Calculated properties

* PdSe2Br6 [P-1]: optB88-vdW unit cell volume 270.2 Å³, number of atoms in the cell 9
* Zr2TaC2 [C2/c]: r²SCAN unit cell volume 295.7 Å³, number of atoms in the cell 20
* Rb2BaCd2S4 [C2/m]: r²SCAN unit cell volume (18 atoms) 557.6 Å³
* LiHg2AlTe4 [Pmn21]: r2SCAN+rVV10 unit cell volume (Z = 2) 514.2 Å³
* La5NaS8 [I-4]: PET-OMat-S+D3(BJ) (machine-learned potential) unit cell volume (28 atoms) 642.9 Å³
* α-MoB: r²SCAN unit cell volume (16 atoms) 164.7 Å³, volume per atom 10.29 Å³
* TaNb3As2P2 [Cm]: WC unit cell volume 262.4 Å³, number of formula units Z 2
* Zr3SnO8 [P1]: r²SCAN unit cell volume (12 atoms) 142.3 Å³
* HfZrO4 [Pc]: GGA-PBEsol unit cell volume (12 atoms) 132.4 Å³
* TiSe2 [R3m]: r2SCAN+rVV10 unit cell volume (hexagonal axes) 596.2 Å³, number of formula units Z 9
* SrCl2 [P63/mmc]: SCAN unit cell volume 149.5 Å³, number of formula units Z 2
* δ-TaN [Fm-3m]: r²SCAN unit cell volume 85.43 Å³, number of formula units Z 4
* Cr [Im-3m]: r²SCAN unit cell volume 22.65 Å³, number of atoms in the cell 2
* CsAlSi [P63/mmc]: revPBE0 unit cell volume 198.9 Å³, number of atoms in the cell 6, volume per atom 33.15 Å³
* Ca2SnO4 [Pbam]: r²SCAN unit cell volume 182.3 Å³, number of atoms in the cell 14
* Ba2PtPd [P21/m]: r²SCAN unit cell volume 239.9 Å³, number of atoms in the cell 8